DFT results

orthorhombic copper tantalum oxide CuTa2O6 (Cmmm, #65); WC (remark: doubtful: it includes the strain energy of another functional's geometry); energy relative to the P42/mnm order 47.56 meV/atom
monoclinic yttrium rhodium germanide Y2RhGe (P21/m, #11); r²SCAN; interband ε2 (0.5 eV) 59; interband ε2 (0.75 eV) 32; interband ε2 (1 eV) 43; interband ε2 (1.25 eV) 31; interband ε2 (1.5 eV) 20; interband ε2 (2 eV) 17
ceria (CeO2) (Fm-3m, #225), point defect Mo_i; HSE06; transition level above valence band (+6/+4) 1.37 eV; transition level below conduction band (+6/+4) 2.14 eV; transition level above valence band (+4/+3) 1.85 eV; transition level below conduction band (+4/+3) 1.66 eV; transition level above valence band (+3/+2) 1.96 eV; transition level below conduction band (+3/+2) 1.55 eV
ZrNi2Al (Fm-3m); PBEsol; volume 13.9 Å³ per atom
La3Ga2Ge2 (C2/m); r²SCAN; resistivity times mean free path along worst axis 29.8 ×10⁻¹⁶ Ω m²
rhombohedral ordered Mg0.5Zn0.5Te0.5S0.5 (R3m, #160), (01-18) surface; r2SCAN+rVV10; surface energy 0.53 J/m²
La3ScSe6 (Pnnm); r2SCAN+rVV10; electron density of states mass 0.50 m_e; effective density of conduction states at 300 K 8.9e+18 per cm³; distance to the next conduction band 0.20 eV; hole mass 0.50 m_e; hole density of states mass 0.59 m_e; effective density of valence states at 300 K 1.1e+19 per cm³
Ti3SnO8 (P2); HSE06; volume 10.5 Å³ per atom